Calculated properties

r²SCAN predicts that double perovskite LiBa2ReO6 has a fraction of the positive contribution to thermal expansion canceled by modes with negative Grüneisen parameters at 300 K (r2SCAN) of 0.00 %.
r²SCAN gives Li3Ag2F4 (P-3m1) a fraction of the positive contribution to thermal expansion canceled by modes with negative Grüneisen parameters at 300 K (r2SCAN) of 0.00 %, a mean linear thermal expansion coefficient at 300 K within the full quasi-harmonic approximation (r2SCAN) of 38.9 ppm/°C and an E·⟨α_L⟩² (⟨α_L⟩ from r2SCAN at T = 300 K) of 88.7 J/(m³ K²).